Computed values

Task: estimate the r2SCAN result for IrPtBa2N2 (Pmmm).
Answer: average Ba Bader charge 1.37 e, average Pt Bader charge -0.10 e, average Ir Bader charge -0.16 e and average N Bader charge -1.24 e

Task: estimate the HSEsol+SOC result for the (110) face of Co2ZrMg (Fm-3m) (t_film = 6.5 Å).
Answer: theoretical band gap Eg 0.00 eV

Task: estimate the r2SCAN result for Os3Mn (P6_3/mmc).
Answer: magnetic moment 0.28 μB/atom

Q: What does PBEsol give for Pt2IrMn (P4/mmm) (remark: not the ground state)?
A: The incompressibility is 277 GPa.

Q: What does HSE06 give for Fe3B (I-42m) (-1.5% biaxial strain in the (001) plane)?
A: The theoretical band gap Eg is 0.00 eV.

Q: What does r2SCAN give for silver aluminate (C2/m)?
A: The formation enthalpy is -2.02 eV atom⁻¹.

Q: What does HSE06 give for germanium disulfide (Ibam)?
A: The theoretical band gap Eg is 3.25 eV.
When GeS2 (amorphous) is measured, the optical gap is 3.07 eV.

Q: What does PBEsol give for IrGdSi3 (I4mm)?
A: The V/N is 16.9 A^3/atom.

Q: What does r2SCAN give for KDyP4O12 (C2/c) (remark: without LO-TO splitting)?
A: The highest-frequency Γ mode without LO–TO splitting is 1357 cm^-1.

Task: estimate the r²SCAN+U result for SnNpBr6 (P-31c).
Answer: average Np Bader charge 2.17 e, average Sn Bader charge 1.26 e and average Br Bader charge -0.57 e

Task: estimate the r²SCAN+rVV10 result for UCl3·6H2O (P2/c).
Answer: per-atom electron population of the occupied U(6d) states 1.1, occupied U 6d band center relative to the valence band maximum -7.04 eV, per-atom electron population of the occupied U(5f) states 3.2, occupied U 5f band center relative to the valence band maximum -0.04 eV, per-atom electron population of the occupied O(2p) states 4.9 and occupied O 2p band center relative to the valence band maximum -7.89 eV

Task: estimate the r2SCAN result for V2Nb2EuO11 (R-3m).
Answer: europium 5d density of states at the Fermi energy per eV per europium atom 0.014, europium 4f density of states at the Fermi energy per eV per europium atom 5.02, niobium 4d density of states at the Fermi energy per eV per niobium atom 0.90, vanadium 3d density of states at the Fermi energy per eV per vanadium atom 0.32 and oxygen 2p density of states at the Fermi energy per eV per oxygen atom 0.032

Q: What does r²SCAN + SOC give for free carriers (electrons) in Li4O3H3Cl (P2_1/m)?
A: The Seebeck coefficient at 300 K and a carrier concentration of 1e+18 cm⁻³ is -430 μV/K, the Seebeck coefficient at 300 K and a carrier concentration of 1e+19 cm⁻³ is -237 μV/K and the Seebeck coefficient at 300 K and a carrier concentration of 1e+20 cm⁻³ is -82 μV/K.

Q: What does r2SCAN give for Am3O3S (R-3)?
A: The V/N is 19.5 A^3/atom.

Q: What does r²SCAN+rVV10 give for C20H14ClNO2 (P-1)?
A: The energy above hull (E_hull) is 250 meV/atom, the cohesive energy (E_coh) is 5.31 eV atom⁻¹ and the ρ is 1.46 g/cm^3.

Task: estimate the r2SCAN result for AuTi3C (Cmcm).
Answer: average Ti Bader charge 1.39 e, average Au Bader charge -2.00 e and average C Bader charge -2.18 e